Computed values

With HSE06 + spin-orbit coupling, we obtain for p-type carriers in BaMo₂O₄(PO₄)₂ [No. 14] (remark: The holes are so heavy that they may hop rather than move in bands, which the calculation assumes) a thermoelectric power (TEP) at 300 K with doping of 1e+18 per cubic centimetre of 772 uV/K, a thermoelectric power (TEP) at 300 K with doping of 1e+19 per cubic centimetre of 573 uV/K, a thermoelectric power (TEP) at 300 K with doping of 1e+20 per cubic centimetre of 375 uV/K and a thermoelectric power (TEP) at 300 K with doping of 1e+21 per cubic centimetre of 176 uV/K.